Calculated properties

1. triclinic CoSb2S2O4F12 (P-1): r2SCAN+U+rVV10 magnetic moment per formula unit 3.00 μB
2. Rb2SrS2 (Ibam): r2SCAN total magnetic moment 0.00 μB per formula unit